Crystal & Space group & Case & Functional & Remark & Result \\
\hline
La4SbP2O & Cmcm & - & r²SCAN+rVV10 & - & formation energy relative to the convex hull 24 meV per atom; cohesion energy 5.79 eV per atom; DOS(EF) 0.42 per eV per atom; bare electronic specific heat coefficient γ 8.00 mJ/(mol K²); density 5.65 g/cm³; formation energy with SOC -2.080 eV per atom \\
Fe3GeTa2 & P63/mmc & - & DFT (r2SCAN) & - & formation energy relative to the convex hull 0.0 meV per atom; cohesion energy 5.87 eV per atom; DOS(EF) 0.88 per eV per atom; bare electronic specific heat coefficient γ 12.54 mJ/(mol K²); density 12.22 g/cm³; formation energy with SOC -0.244 eV per atom \\
Al2CuMn & P4/mmm & - & DFT (r2SCAN) & - & formation energy relative to the convex hull 0.0 meV per atom; cohesion energy 3.86 eV per atom; DOS(EF) 0.30 per eV per atom; bare electronic specific heat coefficient γ 2.80 mJ/(mol K²); density 5.37 g/cm³ \\
BaO6Ru2Sr & Imm2 & - & PBEsol+DMFT & - & Sommerfeld coefficient γ 70.39 mJ/(mol K²) \\
amorphous 51.8ZrO2·20.5Ta2O5·27.7HfO2 & - & - & r²SCAN+rVV10 & a learned potential made the glass & vibrational entropy (300 K) 2.37 k_B per atom; E_ZPE 69.6 meV per atom \\
barium zinc fluoride (BaZnF4) & Cmc21 & - & r²SCAN+rVV10, harmonic, at constant volume & - & CV(298 K) from r2SCAN harmonic phonons 133.8 J/(mol K) \\
half-Heusler GeNiTi & - & - & DFT (PBEsol) & - & lowest ω_opt(Γ) (< 0 if imaginary) 245.9 cm^-1; average electronic part of the relative permittivity 21.69; linear CTE α_avg (300 K) 7.989 ppm/K; overall Grueneisen parameter (T = 300 K) 1.499; constant-pressure heat capacity (Cp) at 300 K 68.31 J/(mol K); entropy (298.15 K) 76.38 J/(mol K) \\
Ba4Br2IP & P2/m & - & r²SCAN+rVV10 & - & formation energy relative to the convex hull 34 meV per atom; cohesion energy 3.90 eV per atom; DOS(EF) 0.41 per eV per atom; bare electronic specific heat coefficient γ 7.68 mJ/(mol K²); density 4.83 g/cm³; formation energy with SOC -1.786 eV per atom \\
InTi3Se6 & P-3m1 & - & r²SCAN+rVV10 & - & formation energy relative to the convex hull 41 meV per atom; cohesion energy 4.54 eV per atom; DOS(EF) 0.37 per eV per atom; bare electronic specific heat coefficient γ 8.6 mJ/(mol K²); density 5.43 g/cm³ \\
AgCoIr & I4mm & in the CoNiAg lattice & PBEsol+DMFT & - & Sommerfeld coefficient γ 16.068 mJ/(mol K²) \\
Ag2HfIn2Pd2Zr & P-4m2 & - & DFT (r2SCAN) & - & formation energy relative to the convex hull 45 meV per atom; cohesion energy 4.29 eV per atom; DOS(EF) 0.36 per eV per atom; bare electronic specific heat coefficient γ 6.88 mJ/(mol K²); density 10.51 g/cm³; formation energy with SOC -0.444 eV per atom \\
Ca2Pt4Sc3 & P21/c & - & DFT (r2SCAN) & - & formation energy relative to the convex hull 0.0 meV per atom; cohesion energy 5.48 eV per atom; DOS(EF) 0.54 per eV per atom; bare electronic specific heat coefficient γ 11.43 mJ/(mol K²); density 8.83 g/cm³; formation energy with SOC -1.122 eV per atom \\
NiAs-type titanium monoselenide (TiSe) & P63/mmc & biaxial ε∥ = -1%, (11-20) plane & PBEsol+DMFT & - & Sommerfeld coefficient γ 4.766 mJ/(mol K²) \\
CoP2Ru & P21/m & uniaxial [010] strain of +1% & PBEsol+DMFT & - & Sommerfeld coefficient γ 2.732 mJ/(mol K²) \\
Nb2Ga3 & Cmcm & - & PBEsol+DMFT & - & Sommerfeld coefficient γ 5.795 mJ/(mol K²) \\
Ti8NiCu3 & P4/mmm & - & DFT (r2SCAN) & - & formation energy relative to the convex hull 1 meV per atom; cohesion energy 4.64 eV per atom; DOS(EF) 0.54 per eV per atom; bare electronic specific heat coefficient γ 15.2 mJ/(mol K²); density 5.82 g/cm³ \\
Ni3Rh & Pm-3m & (111) facet, film thickness 4.1 Å & PBEsol+DMFT & - & Sommerfeld coefficient γ 74.36 mJ/(mol K²) \\
lithium niobate-type magnesium metagermanate (MgGeO3) & - & - & r²SCAN, harmonic, at constant volume & - & CV(298 K) from r2SCAN harmonic phonons 88.5 J/(mol K) \\
Nb8Re & I4/mmm & under 8 GPa pressure & PBEsol+DMFT & - & Sommerfeld coefficient γ 25.416 mJ/(mol K²) \\
CoGe3La2 & P6/mmm & - & DFT (r2SCAN) & - & formation energy relative to the convex hull 8 meV per atom; cohesion energy 4.78 eV per atom; DOS(EF) 0.47 per eV per atom; bare electronic specific heat coefficient γ 6.60 mJ/(mol K²); density 6.86 g/cm³ \\
LaPdRuY & F-43m & (110) facet, film thickness 4.9 Å & PBEsol+DMFT & - & Sommerfeld coefficient γ 4.396 mJ/(mol K²) \\
Bi2Sb2Te3 & R-3m & - & r²SCAN+rVV10, quasi-harmonic to first order, at constant pressure, with the electrons' part, if any & - & CP (r²SCAN, T = 300 K) 175.0 J/(mol K) \\
WMo3N8 & P-6m2 & - & r²SCAN, harmonic, at constant volume & - & CV(298 K) from r2SCAN harmonic phonons 178 J/(mol K) \\
Co2Cu4Pt & Imm2 & - & PBEsol+DMFT & - & Sommerfeld coefficient γ 107.38 mJ/(mol K²) \\
BaGe2F6 & C2/c & - & DFT (r2SCAN) & - & entropy of lattice vibrations at 50 K 41.4 J/(mol K); entropy of lattice vibrations at 100 K 107.1 J/(mol K); entropy of lattice vibrations at 200 K 210.6 J/(mol K); entropy of lattice vibrations at 298 K 285.3 J/(mol K); entropy of lattice vibrations at 600 K 431.1 J/(mol K); entropy of lattice vibrations at 1000 K 543.6 J/(mol K) \\
GaMn3Se8V & R3m & - & DFT (r2SCAN) & - & formation energy relative to the convex hull 39 meV per atom; cohesion energy 3.63 eV per atom; DOS(EF) 0.40 per eV per atom; bare electronic specific heat coefficient γ 12.2 mJ/(mol K²); density 5.25 g/cm³ \\
LiNbIrAl & P4/nmm & - & PBEsol+DMFT & - & Sommerfeld coefficient γ 4.228 mJ/(mol K²) \\
Al2MgZn6 & Immm & - & DFT (r2SCAN) & - & formation energy relative to the convex hull 73 meV per atom; cohesion energy 1.96 eV per atom; DOS(EF) 0.28 per eV per atom; bare electronic specific heat coefficient γ 5.85 mJ/(mol K²); density 5.50 g/cm³ \\
IrPt5Sc6 & Cmmm & - & DFT (r2SCAN) & - & formation energy relative to the convex hull 22 meV per atom; cohesion energy 6.24 eV per atom; DOS(EF) 0.51 per eV per atom; bare electronic specific heat coefficient γ 14.4 mJ/(mol K²); density 11.34 g/cm³; formation energy with SOC -1.237 eV per atom \\
CoMoP2 & P63/mmc & (11-20) facet, film thickness 8.2 Å & PBEsol+DMFT & - & Sommerfeld coefficient γ 8.524 mJ/(mol K²) \\
As4Cs6V & P63mc & - & r²SCAN+rVV10 & - & formation energy relative to the convex hull 13 meV per atom; cohesion energy 2.58 eV per atom; DOS(EF) 0.65 per eV per atom; bare electronic specific heat coefficient γ 16.7 mJ/(mol K²); density 4.24 g/cm³ \\
Ca3IrO6 & P21/c & - & DFT (r2SCAN) & - & CV at 50 K 29 J/(mol K); CV at 100 K 83 J/(mol K); CV at 200 K 159 J/(mol K); CV at 298 K 197 J/(mol K); CV at 600 K 233 J/(mol K); CV at 1000 K 243 J/(mol K) \\